Calculated properties

Crystal  Symmetry  Functional  Result
TiOsTl2  F-43m, no. 216  SevenNet-l3i5 (machine-learned potential)  unit cell volume (Z = 4) 314.6 Å³; volume per atom 19.66 Å³
pyrochlore-type Sc2Si2O7  -  SevenNet-0 (machine-learned potential)  unit cell volume 823.1 Å³; number of formula units Z 8